Q: What does r2SCAN meta-GGA give for tetragonal O4PuRb2 (space group #139)?
A: The absolute local spin moment on Pu including SOC is 1.71 μ_B.

Q: What does r2SCAN shifted to the HSE06 gap give for rhombohedral Ca3O18Sc2Se6 (space group #167)?
A: The energy at which direct absorption first reaches 1 per micrometre is 5.48 eV, the calculated absorption edge offset above Eg is 0.10 eV, the energy at which direct absorption first reaches 10 per micrometre is 5.64 eV, the α at 589 nm (direct transitions only) is 0.00 per μm and the ideal solar cell efficiency for a 0.5 μm thick absorber with direct absorption only is 0.0 %.

Q: What does r2SCAN meta-GGA give for tetragonal BiMgRb (space group #129) (-1.5% biaxial strain in the (110) plane)?
A: The lowest ω_opt(Γ) (< 0 if imaginary) is 53.63 cm⁻¹.

Task: estimate the r2SCAN meta-GGA result for an orthorhombic LiO2Tb(001) slab (space group #62) (outermost layer Li, subsurface a half-occupied layer of O, O and Tb, from the bulk band edges) (remark: 4f levels left out).
Answer: surface ionisation energy 5.20 eV

Task: estimate the r2SCAN meta-GGA result for orthorhombic In2LaPt (space group #63).
Answer: C44 37.2 GPa, C55 65.6 GPa and C66 20.4 GPa

Task: estimate the HSE06 hybrid DFT result for beta-Al2O5Ti.
Answer: calculated Eg 4.84 eV

Q: What does r2SCAN meta-GGA give for triclinic F6GaPd (space group #2)?
A: The formation enthalpy is -2.14 eV atom⁻¹.

Q: What does r2SCAN meta-GGA give for NaCaRh4Ge4 (space group P4/mmm)?
A: The density is 7.16 g cm⁻³, the decomposition energy ΔEd (compound minus competing phases) is 3 meV atom⁻¹, the cohesive energy (E_coh) is 4.75 eV atom⁻¹ and the D(EF) is 0.31 per eV per atom.

Q: What does r2SCAN+rVV10 give for monoclinic C15H10AgN5O4 (space group #4)?
A: The C44 is 5.0 GPa, the C55 is 3.6 GPa, the C66 is 9.2 GPa, the C15 is 0.1 GPa, the C25 is 1.8 GPa and the C35 is 4.5 GPa.

Q: What does r2SCAN meta-GGA give for cubic Bi12O20Ti (space group #197) (remark: without LO-TO splitting)?
A: The highest phonon wavenumber at q = 0 (without LO–TO splitting) is 718 cm⁻¹.

Task: estimate the TM result for BaSrCeFeO6 (space group F-43m).
Answer: V/N 13.7 Å^3/atom

Task: estimate the HSE06 hybrid DFT result for the (Ge_Zr–Y_Zr) defect complex in monoclinic O2Zr (space group #14) (remark: the host may rearrange around Ge_Zr–Y_Zr(+1)).
Answer: (0/+) charge transition level above the VBM 0.32 eV and donor ionization energy (0/+) 4.89 eV

Q: What does r2SCAN+SOC give for Pt substituting for Ir in Ba2IrBiN (space group P4/mmm) (1 in 6)?
A: The DOS near EF (about ±0.4 eV) is 0.344 states/eV per atom.

Q: What does DFT (PBEsol) give for CdPb5Se6 (space group C2/m)?
A: The lowest ω_opt(Γ) (< 0 if imaginary) is 38.46 cm⁻¹.

Task: estimate the r2SCAN+U+rVV10 result for CoAsO4 (space group C2/m).
Answer: hole effective mass along [010] 1.4 mₑ and hole eff. mass (a direction) 4.1 mₑ

Q: What does r2SCAN meta-GGA give for litidionite (CuKNaO10Si4)?
A: The net spin moment is 0.06 μB per atom.

Task: estimate the r2SCAN with spin–orbit coupling result for orthorhombic Cr5SiV6 (space group #71).
Answer: MAE per unit volume 0.0083 MJ/m³, magnetic anisotropy energy (MAE) 0.0007 meV per magnetic atom and magnetic polarization J (spin only) 0.07 T

Q: What does r2SCAN meta-GGA give for ScZn3InO6 (space group R3m) (at 2 GPa)?
A: The V/N is 12.2 Å^3/atom.

Task: estimate the optB88-vdW result for trigonal NY2 (space group #164).
Answer: V/N 21.0 Å^3/atom

Q: What does PET-OMat-S+D3(BJ) (machine-learned potential) give for alpha-Bi2O5Se?
A: The lowest ω_opt(Γ) (< 0 if imaginary) is -27.05 cm⁻¹.

Task: estimate the r2SCAN meta-GGA result for PbTiF6 (space group Fm-3m) (on the lattice of CaTiF6).
Answer: lowest ω_opt(Γ) (< 0 if imaginary) -134.5 cm⁻¹

Task: estimate the r2SCAN meta-GGA result for Mo4Au3O12 (space group Im-3) (-2% biaxial strain in the (001) plane).
Answer: density 8.794 g cm⁻³, average nearest-neighbor distance 1.996 Å, shortest bond length from Au to its first coordination sphere 2.230 Å, largest Au–ligand distance in the first coordination shell 2.269 Å and strain component in the direction normal to (001) 1.274 %

Task: estimate the r2SCAN meta-GGA result for orthorhombic MoO6Rb2Se (space group #62) (at 300 K).
Answer: lattice thermal conductivity along the b axis 0.63 W m-1 K-1 and lattice thermal conductivity along [001] 0.50 W m-1 K-1

Q: What does r2SCAN meta-GGA give for tetragonal HfMgZr (space group #107)?
A: The spectral width of the indefinite-permittivity range is 0.00 eV and the average interband contribution to Im(ε) in the 800–2500 nm range is 38.

Q: What does revPBE give for monoclinic Ba2Cu3NaS5 (space group #12)?
A: The cell length a is 16.776 Å, the lattice constant b is 5.645 Å, the lattice constant c is 10.521 Å and the beta is 98.40 deg.

Q: What does PET-OMAD-S (machine-learned potential) give for tetragonal Hf2Pt2SbTl (space group #122)?
A: The formation enthalpy is -0.78 eV atom⁻¹.

Q: What does r2SCAN meta-GGA give for rhombohedral Ba2O6SbSr (space group #148)?
A: The occupation n_5p per Ba atom is 5.9, the normalized first moment of the occupied Ba 5p projected density of states about EF is -10.65 eV, the occupation n_5s per Sb atom is 0.6, the normalized first moment of the occupied Sb 5s projected density of states about EF is -6.75 eV, the occupation n_5p per Sb atom is 1.0 and the normalized first moment of the occupied Sb 5p projected density of states about EF is -3.62 eV.

Task: estimate the r2SCAN meta-GGA result for tetragonal Br4CdNa2Zn (space group #121).
Answer: density 3.32 g cm⁻³, decomposition energy ΔEd (compound minus competing phases) 193 meV atom⁻¹ and cohesive energy (E_coh) 2.36 eV atom⁻¹

Task: estimate the r2SCAN with HSE06 band edges result for a Zn_Li center in ferroelectric LiNbO3 (space group #161) (in the growth that favours it most) (remark: further charges may be stable).
Answer: E_f(q = +1, EF = E_VBM) -3.65 eV

Task: estimate the r2SCAN meta-GGA result for orthorhombic MgO3Se (space group #62).
Answer: shear modulus μ 62 GPa and Young's modulus 152 GPa

Q: What does HSE06 hybrid DFT give for a V_Co^{×} center (site 3 of 3) in tetragonal Co3FeSi4Y2 (space group #115) (40-atom cell, from the pure elements) (remark: doubtful: it includes the strain energy of another functional's geometry)?
A: The defect formation energy is 1.70 eV.

Q: What does r2SCAN meta-GGA give for trigonal CuO2Se2Sr2Zn (space group #156)?
A: The volume dependence of the magnetic moment, ∂ln m/∂ln V is 0.31 and the bulk modulus is 61.9 GPa.